## FeTi (R-3m, rhombohedral)
GGA-PBEsol results
directionally averaged linear coefficient of thermal expansion (CTE) at 300 K: 7.363 ×10⁻⁶ K⁻¹
Grüneisen parameter at 300 K: 1.537
Cp (300 K): 45.48 J/(mol K)
entropy at 298.15 K: 48.14 J/(mol K)
experiment: FeTi (Pm-3m): heat capacity = 46.75 J/(mol K) (298 K), standard entropy = 52.72 J/(mol K) (298 K)

## CsCl-type iron monosilicide (FeSi), at 3 GPa
GGA-PBEsol results
directionally averaged linear coefficient of thermal expansion (CTE) at 300 K: 8.466 ×10⁻⁶ K⁻¹
Grüneisen parameter at 300 K: 2.024
Cp (300 K): 42.48 J/(mol K)
entropy at 298.15 K: 37.86 J/(mol K)
experiment: FeSi (P213) at ambient pressure: linear thermal expansion coefficient = 13 10⁻⁶/K (298 K), heat capacity = 48.5 J/(mol K) (298 K), standard entropy = 11 cal/(mol K) (298 K)